a learned potential, quasi-harmonic to first order, at constant pressure, on a structure that the potential relaxed and DFT didn't gives Li4ZnP2 (Pmm2) a MLIP-predicted specific heat at constant pressure at room temperature of 154.0 J/(mol K).
DFT-PBEsol predicts that Ga2InP3 (P3m1) has a S(298.15 K) of 171.60 J/(mol K).
PET-OMAD-S (machine-learned potential) predicts that CO2 (I-42d) has a S(298.15 K) of 20.991 J/(mol K).
PET-OMAD-S (machine-learned potential) predicts that trigonal LiNbO<sub>3</sub> has a frequency of the lowest Γ-point optical mode (negative values denote imaginary frequencies) of 155.0 cm-1, an average linear thermal expansion coefficient at room temperature of 11.02 ppm/°C, a thermodynamic Grüneisen parameter γ<sub>th</sub> at room temperature of 1.208, a C<sub>P</sub>(T = 300 K) of 97.00 J/(mol K) and a S(298.15 K) of 88.85 J/(mol K). Experiment gives it a linear thermal expansion coefficient of 10 10⁻⁶/K (273 to 673 K, mean linear coefficient), a heat capacity of 93 J/(mol K) (single crystal, congruent composition) and a standard entropy of 85.4 J/(mol K) (hexagonal, 298 K).